Computed values

ScPtPdZn (space group I-4m2) | HSE06 | theoretical E_gap: 0.00 eV
Ba₃Al₂S₆ (space group #15), temp. 300 K | r²SCAN+rVV10 | size of cubic forces relative to harmonic forces in per cent for classical thermal motion: 19 | percentage contribution of four-phonon processes to the scattering of heat-carrying phonons: 8 | percentage of lattice thermal conductivity from wave-like tunnelling: 15
CaHf₂Ir₂ (space group #139) | HISS | mean atomic volume: 21.9 Å³ per atom
Ta₄CP₂ (space group #189) | r2SCAN | 400–700 nm absorption cross section per volume of a sphere in water in the small-particle limit: 12 μm²/μm³ | 700–1350 nm absorption cross section per volume of a sphere in water in the small-particle limit: 5.1 μm²/μm³
amorphous Ta₀.₈₄La₀.₁₆O₂.₃₄ | r²SCAN+rVV10 (remark: a learned potential made the glass) | specific heat capacity in the harmonic approximation at 100 K: 0.134 J g⁻¹ K⁻¹ | specific heat capacity in the harmonic approximation at 150 K: 0.192 J g⁻¹ K⁻¹ | specific heat capacity in the harmonic approximation at 200 K: 0.236 J g⁻¹ K⁻¹ | specific heat capacity in the harmonic approximation at 250 K: 0.270 J g⁻¹ K⁻¹ | specific heat capacity in the harmonic approximation at 300 K: 0.295 J g⁻¹ K⁻¹ | specific heat capacity in the harmonic approximation at 400 K: 0.328 J g⁻¹ K⁻¹
Mg₃ZnO₄ (space group #221), aluminum substitutional on magnesium | DD-RSH-CAM | (+/0) defect level above the top of the valence band: 6.14 eV | (+/0) defect level below the bottom of the conduction band: 0.03 eV
NaErSe₂ (space group #166), temp. 600 K | r2SCAN | κL,a: 2.0 W/m·K | κL,b: 2.0 W/m·K | c-axis phonon thermal conductivity kph: 0.72 W/m·K
Lu₂Ti₄O₁₁ (space group #15), aluminum substitutional on titanium, 8f site at (0.03, 0.48, 0.4) | r²SCAN with HSE06 band edges (remark: further charges may be stable) | number of unpaired electrons in the +2 charge state: 1 | number of unpaired electrons in the 0 charge state: 1 | number of unpaired electrons in the -1 charge state: 0.00
Al4P3As (space group R3m), -1% biaxial strain in the (0001) plane | PBEsol | theoretical E_gap: 1.08 eV
SrAl₄S₇ (space group #31), temp. 300 K | r2SCAN | heat-carrier mean free path (median): 2.7 nm | median vg of heat-carrying phonons: 1.7 km s⁻¹ | median relaxation time τ of the heat carriers: 1.9 ps
YSc₂AlN₄ (space group #166) | AM05 (remark: doubtful: it includes the strain energy of another functional's geometry) | E_f: -1.82 eV per atom
Sr₃GeTe₄ (space group #31) | r²SCAN+rVV10 | hull distance: 57 meV per atom | atomisation energy per atom: 3.98 eV per atom | volumetric mass density: 4.92 g/cm3 | SOC-corrected formation energy: -1.483 eV per atom
SiGe (space group #156), biaxially strained by +1.5% in the (0001) plane | M05-2X | theoretical direct band gap: 2.787 eV
C₆H₁₂N₄O₆ (space group #14) | r²SCAN+rVV10 shifted to the HSE06 gap | refractive index n along [010] at λ = 589 nm: 1.54 | 589 nm refractive index for polarization 34° off the c-axis: 1.63 | RI at 589 nm (vibration direction 42° from a): 1.73
delafossite silver aluminium oxide (space group #166), pressurized to 3 GPa | HSE06+BSE | binding energy of the lowest Q = 0 exciton: 0.428 eV | excitation energy of the lowest-lying bright excitonic state: 3.875 eV | index of refraction n at a wavelength of 589 nm accounting for electron-hole attraction: 2.470
Rb2Y2TeS3 (space group P3m1) | r²SCAN+rVV10 | theoretical lowest direct bandgap including spin-orbit interaction: 2.06 eV